DFT results

According to HSE06 + SOC, holes in Zn2VO3(PO4) (space group Cm) has a thermopower S with 1e+18 carriers/cm³ at 300 K of 585 μV/K, a thermopower S with 1e+19 carriers/cm³ at 300 K of 388 μV/K, a thermopower S with 1e+20 carriers/cm³ at 300 K of 196 μV/K and a thermopower S with 1e+21 carriers/cm³ at 300 K of 55 μV/K. At the HSE06 + SOC level, p-type carriers in C2H6Ag2N12 (space group C2/c) shows a thermopower S with 1e+18 carriers/cm³ at 300 K of 557 μV/K, a thermopower S with 1e+19 carriers/cm³ at 300 K of 360 μV/K and a thermopower S with 1e+20 carriers/cm³ at 300 K of 170 μV/K. At the r2SCAN + SOC level, electrons as charge carriers in B20 rhodium silicide (space group P213) (remark: The undoped crystal's own electrons and holes change the coefficient by 10 μV/K or more up to 10²⁰ per cm³ at 300 K, up to 10²¹ at 600 K and up to 10²¹ at 900 K, and the second set's often at heavier doping and lower temperature too. Those values, of which some even have their sign reversed, hang on the overlap, and on giving electrons and holes the same relaxation time. HSE06 gives these bands no gap) shows a thermopower S with 1e+18 carriers/cm³ at 300 K of 15 μV/K, a thermopower S with 1e+19 carriers/cm³ at 300 K of 15 μV/K, a thermopower S with 1e+20 carriers/cm³ at 300 K of 12 μV/K and a thermopower S with 1e+21 carriers/cm³ at 300 K of -22 μV/K. At the r2SCAN + SOC level, electrons in AgCuS (space group Cmcm) (remark: The undoped crystal's own electrons and holes change the coefficient by 10 μV/K or more up to 10¹⁹ per cm³ at 600 K and up to 10¹⁹ at 900 K, and the second set's often at heavier doping and lower temperature too. Those values hang on the gap, and on giving electrons and holes the same relaxation time. r2SCAN usually makes a gap too narrow. HSE06 gives these bands a gap of 1.03 eV) shows a thermopower S with 1e+18 carriers/cm³ at 300 K of -525 μV/K, a thermopower S with 1e+19 carriers/cm³ at 300 K of -333 μV/K, a thermopower S with 1e+20 carriers/cm³ at 300 K of -174 μV/K and a thermopower S with 1e+21 carriers/cm³ at 300 K of -59 μV/K. According to r2SCAN + SOC, electrons as charge carriers in NiP2Se6 (space group C2) (remark: The undoped crystal's own electrons and holes change the coefficient by 10 μV/K or more up to 10¹⁹ per cm³ at 300 K, up to 10²⁰ at 600 K and up to 10²¹ at 900 K, and the second set's often at heavier doping and lower temperature too. Those values hang on the gap, and on giving electrons and holes the same relaxation time. r2SCAN usually makes a gap too narrow. HSE06 gives these bands a gap of 0.56 eV) has a thermopower S with 1e+18 carriers/cm³ at 300 K of -139 μV/K, a thermopower S with 1e+19 carriers/cm³ at 300 K of -411 μV/K, a thermopower S with 1e+20 carriers/cm³ at 300 K of -239 μV/K and a thermopower S with 1e+21 carriers/cm³ at 300 K of -84 μV/K. At the HSE06 + SOC level, electrons as charge carriers in anti-Ruddlesden-Popper Ba4Sb2O shows a thermopower S with 1e+18 carriers/cm³ at 300 K of -329 μV/K, a thermopower S with 1e+19 carriers/cm³ at 300 K of -149 μV/K and a thermopower S with 1e+20 carriers/cm³ at 300 K of -44 μV/K. At the HSE06 + SOC level, p-type carriers in AlSnSe2 (space group I4/mcm) shows a thermopower S with 1e+18 carriers/cm³ at 300 K of -3 μV/K, a thermopower S with 1e+19 carriers/cm³ at 300 K of -3 μV/K, a thermopower S with 1e+20 carriers/cm³ at 300 K of -3 μV/K and a thermopower S with 1e+21 carriers/cm³ at 300 K of -3 μV/K. According to r2SCAN + SOC, p-type carriers in KAs4O6I (space group P6/mmm) has a thermopower S with 1e+18 carriers/cm³ at 300 K of 605 μV/K, a thermopower S with 1e+19 carriers/cm³ at 300 K of 408 μV/K, a thermopower S with 1e+20 carriers/cm³ at 300 K of 217 μV/K and a thermopower S with 1e+21 carriers/cm³ at 300 K of 64 μV/K.